DFT results

We ran r2SCAN on GdGa2 in P6/mmm and found that its E<sub>hull</sub> is 0.0 meV/atom, its cohesive energy (E<sub>coh</sub>) is 3.98 eV atom⁻¹, its D(E<sub>F</sub>) is 0.36 per eV per atom, its Sommerfeld parameter γ from the bare DOS at E<sub>F</sub> is 2.55 mJ/(mol K²) and its density is 7.72 g/cm3.
When rhombohedral zirconium gallium carbide Zr<sub>2</sub>GaC in #160 is calculated with r2SCAN, the E<sub>hull</sub> is 71 meV/atom, the cohesive energy (E<sub>coh</sub>) is 6.26 eV atom⁻¹, the D(E<sub>F</sub>) is 0.28 per eV per atom, the Sommerfeld parameter γ from the bare DOS at E<sub>F</sub> is 2.68 mJ/(mol K²) and the density is 6.44 g/cm3.
We ran PBEsol+DMFT on orthorhombic cobalt monosilicide (CoSi) in #71 and found that its Sommerfeld coefficient γ is 4.020 mJ/(mol K²). Experiment gives CoSi (P213) a Sommerfeld coefficient of 1.3 mJ/(mol K²).
We ran r2SCAN on tetragonal Ti-Fe-Pd compound Ti<sub>4</sub>FePd<sub>3</sub> in #123 and found that its E<sub>hull</sub> is 14 meV/atom, its cohesive energy (E<sub>coh</sub>) is 4.92 eV atom⁻¹, its D(E<sub>F</sub>) is 0.77 per eV per atom, its Sommerfeld parameter γ from the bare DOS at E<sub>F</sub> is 14.56 mJ/(mol K²) and its density is 7.86 g/cm3.